{"formula": "triclinic C20H20CuN10O8", "sg": "P-1", "xc": "HSE06", "calculated band gap [eV]": 3.29}
{"formula": "HfNI on WS2", "xc": "r2SCAN+rVV10 with HSE06 band edges", "electron barrier from the lower sheet into the upper [eV]": -0.0675}